Simulation summary

LaZr (space group Pm-3m, no. 221) was studied in PET-MAD-S 1.6 (machine-learned potential), where its E_form equals 0.3 eV/atom.